Simulation summary

Crystal & Symmetry & System & Method & Defect formation enthalpy ΔHf [eV] \\
\hline
Cd2HgSe3 & P3m1 & neutral antisite Cd on the Hg sublattice, relative to the pure elements, supercell of 24 atoms & MACE-MPA-0 (machine-learned potential) & -0.85 \\